Calculated properties

| compound | space group | case | theory | remark | result |
|---|---|---|---|---|---|
| Sc2Si | P-62m, hexagonal | - | DFT (r2SCAN) | - | shear modulus 52.9 GPa; Young's modulus 132 GPa; Poisson ratio 0.24; density 3.21 g/cm³; hydrostatic bulk modulus 85.0 GPa; universal anisotropy index 0.36 |
| BiNbTiV | I4/mmm, tetragonal | - | DFT (r2SCAN) | - | lattice constant a 4.928 Å; lattice constant c 11.97 Å; density 9.154 g/cm³; mean distance to the nearest neighbour 2.794 Å; shortest distance from Bi to its first shell of neighbours 2.955 Å; longest distance from Bi to its first shell of neighbours 2.993 Å |
| Ba2O6PdTa | Fm-3m, cubic | - | DFT (r2SCAN) | - | sizes of spin moments (with spin-orbit coupling, Pd) 0.68 μB |
| Bi2Ge3O9 | P63/m, hexagonal | - | BEEF-vdW | - | isotropic shear modulus 28.6 GPa; isotropic Young's modulus 67.7 GPa; isotropic Poisson's ratio 0.184; elastic constant C11 83.9 GPa; elastic constant C12 8.1 GPa; elastic constant C13 19.6 GPa |
| Pt(001)–YF3(111) interface | - | - | r²SCAN+rVV10 | - | spacing 1.89 Å |
| Ac4Bi2MgO4 | I4/mmm, tetragonal | - | DFT (r2SCAN) | - | calculated band gap 0.51 eV |
| Mg3Nb6O11 | P-3m1, trigonal | - | DFT (r2SCAN) | - | percent change of axes for 1 percent of volume (a) 0.33; percent change of axes for 1 percent of volume (c) 0.35 |
| O4SiZn2 | I-42d, tetragonal | zinc interstitial, in the growth that favours it most | r²SCAN with HSE06 band edges | further charges may be stable | formation energy with Fermi level at valence band top (charge +2) -3.44 eV; formation energy with Fermi level at valence band top (charge 0) 4.49 eV |
| SeTe2Zn3 | Cc, monoclinic | - | r²SCAN+rVV10 | - | magnetic moment 0.00 μB/atom |
| L10 IrNb | - | niobium-site gallium, 1 in 16 | hybrid DFT (HSE06) | - | density of states within about 0.4 eV of the Fermi level 0.623 states/eV per atom |
| La6ScIn | P4/mmm | - | DFT (r2SCAN) | - | log moment slope with log volume 4.38; hydrostatic bulk modulus 31.3 GPa |
| VMo3SSe7 | P3m1 | - | DFT (r2SCAN) | doubtful: it includes the strain energy of another functional's geometry | formation energy -0.78 eV/atom |
| Au2BaPd3 | P6/mmm, hexagonal | - | hybrid DFT (HSE06) | - | calculated band gap 0.00 eV |
| MnAs(10-11)/NaLuS2(0001) | - | - | r²SCAN+rVV10 with HSE06 band edges | this method failed a lab check: a barrier's change between two metals on one substrate | electron barrier 0.873 eV; hole barrier 2.37 eV |
| CrI6LiRb2 | - | slab cut parallel to the (10-10) plane, about 14 Å thick (on the ordered crystal's own axes), with Br for the outermost I | PBEsol+DMFT | - | largest lasting moment of a d shell in the paramagnet 3.302 μB; largest instantaneous moment of a d shell 3.486 μB |
| EuI3Rb | Cmcm, orthorhombic | at 300 K | r²SCAN+rVV10 | - | cubic forces at classical thermal displacements percent of harmonic 28; four phonon percent of heat carrying phonons scattering 21; tunnelling percent of conductivity 25 |